First-principles data

* RbCd₂F₆ (P3̄1m): r²SCAN energy above the convex hull 92 meV per atom, cohesive energy 3.16 eV/atom, electronic DOS g(EF) 0.50 per eV per atom, unrenormalized Sommerfeld coefficient γ0 10.53 mJ/(mol K²), theoretical density 4.03 g/cm3
* LaNiBN (P4/nmm): r²SCAN energy above the convex hull 4 meV per atom, cohesive energy 5.93 eV/atom, electronic DOS g(EF) 0.44 per eV per atom, unrenormalized Sommerfeld coefficient γ0 4.12 mJ/(mol K²), theoretical density 7.12 g/cm3
* Pu₃Co (Cmcm): r²SCAN energy above the convex hull 0.0 meV per atom, cohesive energy 3.64 eV/atom, electronic DOS g(EF) 1.79 per eV per atom, unrenormalized Sommerfeld coefficient γ0 16.92 mJ/(mol K²), theoretical density 13.97 g/cm3, spin-orbit-corrected formation energy per atom -0.038 eV/atom; vs measured: density 14.76 g/cm³ (orthorhombic, X-ray density)
* Ti₃ZnC₂ (P6₃/mmc): r²SCAN energy above the convex hull 31 meV per atom, cohesive energy 5.90 eV/atom, electronic DOS g(EF) 0.33 per eV per atom, unrenormalized Sommerfeld coefficient γ0 4.62 mJ/(mol K²), theoretical density 5.14 g/cm3
* CrIrTe₄ (C2/m): r2SCAN+rVV10 energy above the convex hull 66 meV per atom, cohesive energy 3.86 eV/atom, electronic DOS g(EF) 0.52 per eV per atom, unrenormalized Sommerfeld coefficient γ0 7.38 mJ/(mol K²), theoretical density 8.29 g/cm3, spin-orbit-corrected formation energy per atom -0.303 eV/atom
* RbNaCu₂F₆ (P4/mmm): r²SCAN energy above the convex hull 57 meV per atom, cohesive energy 3.78 eV/atom, electronic DOS g(EF) 0.19 per eV per atom, unrenormalized Sommerfeld coefficient γ0 4.5 mJ/(mol K²), theoretical density 4.53 g/cm3
* Rb₂Sc₂InTe₆ (C2/m): r2SCAN+rVV10 energy above the convex hull 103 meV per atom, cohesive energy 3.62 eV/atom, electronic DOS g(EF) 0.40 per eV per atom, unrenormalized Sommerfeld coefficient γ0 10.2 mJ/(mol K²), theoretical density 4.78 g/cm3, spin-orbit-corrected formation energy per atom -1.094 eV/atom
* LaVB₄ (P6/mmm): r²SCAN energy above the convex hull 149 meV per atom, cohesive energy 6.11 eV/atom, electronic DOS g(EF) 0.20 per eV per atom, unrenormalized Sommerfeld coefficient γ0 2.88 mJ/(mol K²), theoretical density 6.19 g/cm3
* ScZr₂B₆ (P6/mmm): r²SCAN energy above the convex hull 0.0 meV per atom, cohesive energy 6.86 eV/atom, electronic DOS g(EF) 0.17 per eV per atom, unrenormalized Sommerfeld coefficient γ0 3.51 mJ/(mol K²), theoretical density 5.29 g/cm3
* YZrSb₂ (R3̄m): r2SCAN+rVV10 energy above the convex hull 65 meV per atom, cohesive energy 5.03 eV/atom, electronic DOS g(EF) 0.56 per eV per atom, unrenormalized Sommerfeld coefficient γ0 5.24 mJ/(mol K²), theoretical density 6.55 g/cm3, spin-orbit-corrected formation energy per atom -1.058 eV/atom
* Y₂ScAl₂ (Immm): r²SCAN energy above the convex hull 31 meV per atom, cohesive energy 4.27 eV/atom, electronic DOS g(EF) 0.55 per eV per atom, unrenormalized Sommerfeld coefficient γ0 6.45 mJ/(mol K²), theoretical density 3.63 g/cm3
* Au5Sn6 (C2/m): r²SCAN energy above the convex hull 76 meV per atom, cohesive energy 3.38 eV/atom, electronic DOS g(EF) 0.41 per eV per atom, unrenormalized Sommerfeld coefficient γ0 10.7 mJ/(mol K²), theoretical density 10.23 g/cm3, spin-orbit-corrected formation energy per atom -0.052 eV/atom
* Cu2InSn (Amm2): r²SCAN energy above the convex hull 79 meV per atom, cohesive energy 3.31 eV/atom, electronic DOS g(EF) 0.30 per eV per atom, unrenormalized Sommerfeld coefficient γ0 2.80 mJ/(mol K²), theoretical density 8.42 g/cm3, spin-orbit-corrected formation energy per atom 0.050 eV/atom
* Na₃Hg₂IrO₆ (C2/m): r²SCAN energy above the convex hull 49 meV per atom, cohesive energy 3.42 eV/atom, electronic DOS g(EF) 0.04 per eV per atom, unrenormalized Sommerfeld coefficient γ0 1.2 mJ/(mol K²), theoretical density 8.07 g/cm3, spin-orbit-corrected formation energy per atom -1.064 eV/atom
* Ca₂TiPt₃Si₄ (P4̄m2): r²SCAN energy above the convex hull 49 meV per atom, cohesive energy 5.40 eV/atom, electronic DOS g(EF) 0.39 per eV per atom, unrenormalized Sommerfeld coefficient γ0 9.2 mJ/(mol K²), theoretical density 7.72 g/cm3, spin-orbit-corrected formation energy per atom -0.936 eV/atom
* LaIr₂GaSi (I4mm): r²SCAN energy above the convex hull 8 meV per atom, cohesive energy 6.14 eV/atom, electronic DOS g(EF) 0.45 per eV per atom, unrenormalized Sommerfeld coefficient γ0 5.30 mJ/(mol K²), theoretical density 11.3 g/cm3, spin-orbit-corrected formation energy per atom -0.990 eV/atom
* LuPu2O4 (Fd-3m): r²SCAN energy above the convex hull 213 meV per atom, cohesive energy 6.39 eV/atom, electronic DOS g(EF) 0.31 per eV per atom, unrenormalized Sommerfeld coefficient γ0 5.11 mJ/(mol K²), theoretical density 10.51 g/cm3, spin-orbit-corrected formation energy per atom -3.194 eV/atom
* ZrNi₂Ge₂ (P4/nmm): r²SCAN energy above the convex hull 59 meV per atom, cohesive energy 5.12 eV/atom, electronic DOS g(EF) 0.40 per eV per atom, unrenormalized Sommerfeld coefficient γ0 4.65 mJ/(mol K²), theoretical density 8.06 g/cm3
* SrSnN (P4/nmm): r²SCAN energy above the convex hull 53 meV per atom, cohesive energy 3.86 eV/atom, electronic DOS g(EF) 0.18 per eV per atom, unrenormalized Sommerfeld coefficient γ0 1.29 mJ/(mol K²), theoretical density 5.76 g/cm3, spin-orbit-corrected formation energy per atom -0.574 eV/atom
* PdAu₄Zn (C2/m): r²SCAN energy above the convex hull 32 meV per atom, cohesive energy 3.39 eV/atom, electronic DOS g(EF) 0.24 per eV per atom, unrenormalized Sommerfeld coefficient γ0 3.42 mJ/(mol K²), theoretical density 16.16 g/cm3, spin-orbit-corrected formation energy per atom -0.183 eV/atom
* V₂Ru₅Ge (Pbam): r²SCAN energy above the convex hull 12 meV per atom, cohesive energy 5.88 eV/atom, electronic DOS g(EF) 0.52 per eV per atom, unrenormalized Sommerfeld coefficient γ0 9.84 mJ/(mol K²), theoretical density 10.5 g/cm3
* ZnGa5Al4 (C2/m): r²SCAN energy above the convex hull 111 meV per atom, cohesive energy 2.89 eV/atom, electronic DOS g(EF) 0.36 per eV per atom, unrenormalized Sommerfeld coefficient γ0 8.6 mJ/(mol K²), theoretical density 4.87 g/cm3
* Y2Ni3AuSi4 (P-4m2): r²SCAN energy above the convex hull 5 meV per atom, cohesive energy 5.24 eV/atom, electronic DOS g(EF) 0.36 per eV per atom, unrenormalized Sommerfeld coefficient γ0 8.5 mJ/(mol K²), theoretical density 7.12 g/cm3, spin-orbit-corrected formation energy per atom -0.818 eV/atom
* ZrRuPdGa (I4̄m2): r²SCAN energy above the convex hull 42 meV per atom, cohesive energy 5.40 eV/atom, electronic DOS g(EF) 0.27 per eV per atom, unrenormalized Sommerfeld coefficient γ0 2.56 mJ/(mol K²), theoretical density 9.67 g/cm3
* Ca₆Zn₅Al (Cmmm): r²SCAN energy above the convex hull 33 meV per atom, cohesive energy 2.18 eV/atom, electronic DOS g(EF) 0.60 per eV per atom, unrenormalized Sommerfeld coefficient γ0 17.2 mJ/(mol K²), theoretical density 3.34 g/cm3
* Rb₃Li₂ScF₉ (P3̄m1): r²SCAN energy above the convex hull 40 meV per atom, cohesive energy 4.35 eV/atom, electronic DOS g(EF) 0.24 per eV per atom, unrenormalized Sommerfeld coefficient γ0 8.4 mJ/(mol K²), theoretical density 3.81 g/cm3
* Sc3AsTe3 (P63/m): r2SCAN+rVV10 energy above the convex hull 80 meV per atom, cohesive energy 4.73 eV/atom, electronic DOS g(EF) 0.06 per eV per atom, unrenormalized Sommerfeld coefficient γ0 0.98 mJ/(mol K²), theoretical density 4.65 g/cm3, spin-orbit-corrected formation energy per atom -1.404 eV/atom
* Hf₄ZnC₂P (P6̄m2): r²SCAN energy above the convex hull 98 meV per atom, cohesive energy 6.60 eV/atom, electronic DOS g(EF) 0.44 per eV per atom, unrenormalized Sommerfeld coefficient γ0 8.24 mJ/(mol K²), theoretical density 11 g/cm3, spin-orbit-corrected formation energy per atom -0.906 eV/atom
* SnSb (Cmcm): r2SCAN+rVV10 energy above the convex hull 25 meV per atom, cohesive energy 3.12 eV/atom, electronic DOS g(EF) 0.35 per eV per atom, unrenormalized Sommerfeld coefficient γ0 1.68 mJ/(mol K²), theoretical density 6.71 g/cm3, spin-orbit-corrected formation energy per atom 0.012 eV/atom; vs measured: SnSb (B1, Fm-3m): density 6.94 g/cm³
* Sc6Cu5 (Immm): r²SCAN energy above the convex hull 66 meV per atom, cohesive energy 4.15 eV/atom, electronic DOS g(EF) 0.66 per eV per atom, unrenormalized Sommerfeld coefficient γ0 17.1 mJ/(mol K²), theoretical density 4.90 g/cm3
* Nb₆Zn₇ (R3̄m): r²SCAN energy above the convex hull 0.0 meV per atom, cohesive energy 3.97 eV/atom, electronic DOS g(EF) 0.35 per eV per atom, unrenormalized Sommerfeld coefficient γ0 10.8 mJ/(mol K²), theoretical density 8.40 g/cm3
* Pt₇Cu₂ (P3̄1m): r²SCAN energy above the convex hull 25 meV per atom, cohesive energy 5.39 eV/atom, electronic DOS g(EF) 0.91 per eV per atom, unrenormalized Sommerfeld coefficient γ0 19.44 mJ/(mol K²), theoretical density 18.9 g/cm3, spin-orbit-corrected formation energy per atom -0.095 eV/atom